Simulation summary

- CsNi3FeO8 [R-3m]: r²SCAN+U net spin moment 0.00 Bohr magnetons per atom
- monoclinic Bi₂CrS₄ [C2/m]: r²SCAN+rVV10 net spin moment 0.00 Bohr magnetons per atom
- CeSF [P4/nmm]: LDA (VWN) net spin moment 0.30 Bohr magnetons per atom
- Sc2GaS [Cmcm]: DFT (r2SCAN) net spin moment 0.00 Bohr magnetons per atom
- triclinic BaV₁₀S₁₆ [P1̄]: DFT (r2SCAN) net spin moment 0.29 Bohr magnetons per atom
- rhombohedral SrLa₃Mn₃CrO₁₂ [R3]: r²SCAN+U net spin moment 0.40 Bohr magnetons per atom
- orthorhombic Gd₂Au [Pnma]: DFT (r2SCAN) net spin moment 0.00 Bohr magnetons per atom
- triclinic Pd₃S₈ [P1̄]: DFT (r2SCAN) net spin moment 0.00 Bohr magnetons per atom
- tetragonal uranium tetraboride [P4/mbm]: DFT (LDA) net spin moment 0.00 Bohr magnetons per atom
- TiPtCoAl [F-43m]: DFT (r2SCAN) (remark: not the ground state) net spin moment 0.50 Bohr magnetons per atom
- orthorhombic In₂WN₄ [Pmma]: DFT (r2SCAN) net spin moment 0.00 Bohr magnetons per atom
- tetragonal Mn₂Ni₂Au [P4/mbm]: hybrid DFT (HSE06) net spin moment 1.82 Bohr magnetons per atom